Simulation summary

Crystal	Symmetry	Method	Result
NiTeO3	Pnma	HSE06 hybrid DFT	cell volume V 233.2 Å³; number of atoms in the cell 20
MnCo5Tl6	Cmmm	MACE-MPA-0 (machine-learned potential)	cell volume V 414.7 Å³; number of formula units Z 2
PdCu	Pnma	r2SCAN meta-GGA	cell volume V 213.5 Å³; number of formula units Z 8
Mo<sub>2</sub>Cr<sub>3</sub>Fe	R-3m	PET-OMat-S (machine-learned potential)	cell volume V (hexagonal axes, 18 atoms) 231.1 Å³
ZrGeSi2Se8	I-4	MACE-MPA-0 (machine-learned potential)	cell volume V 562.9 Å³; number of formula units Z 2; volume per atom 23.45 Å³
Hf<sub>2</sub>CN	P-6m2	r2SCAN meta-GGA	cell volume V (8 atoms) 96.73 Å³
Sc<sub>3</sub>AlO<sub>6</sub>	R-3	GGA-PBEsol	cell volume V (hexagonal axes, Z = 6) 653.4 Å³
CuNiSe<sub>2</sub>	P3m1	GGA-PBEsol	cell volume V (Z = 3) 216.2 Å³